Calculated properties

formula	space group	method	remark	result
Cd3Pb2STe4	R3m	r2SCAN+rVV10	-	conventional cell volume (hexagonal axes, 30 atoms) 1089 Å³
Ge2SiN4	R3m	GGA-PBEsol	-	conventional cell volume (hexagonal axes) 394.2 Å³; number of atoms in the cell 42
antifluorite Rb2O	-	GGA-PBE	-	conventional cell volume 324.2 Å³; number of formula units Z 4
Pb4Cd2TeSSe4	C2	PET-OMAD-S (machine-learned potential)	-	conventional cell volume 641.2 Å³; number of atoms in the cell 24; volume per atom 26.72 Å³
Bi2I4O13	P212121	AM05	-	conventional cell volume (Z = 4) 1215 Å³
HgZnS2	P3m1	PET-MAD-S 1.6 (machine-learned potential)	-	conventional cell volume (4 atoms) 90.61 Å³
NbMnRuIr	F-43m	GGA-PBEsol	-	conventional cell volume 234.1 Å³; number of formula units Z 4; volume per atom 14.63 Å³
ZnGa2S2Te2	P1	HSE06	-	conventional cell volume (Z = 1) 181.8 Å³; volume per atom 25.97 Å³
B1 BaSe	-	rev-vdW-DF2	-	conventional cell volume (8 atoms) 287.4 Å³
Ca4P2O	I4/mmm	GGA-PBEsol	-	conventional cell volume (14 atoms) 294.8 Å³
titanium tungsten nitride (Ti2W2N5)	P-3m1	r²SCAN	-	conventional cell volume 94.05 Å³; number of atoms in the cell 9
intermetallic ZrHf3TaCo	Imm2	r²SCAN	doubtful	conventional cell volume (Z = 4) 474.1 Å³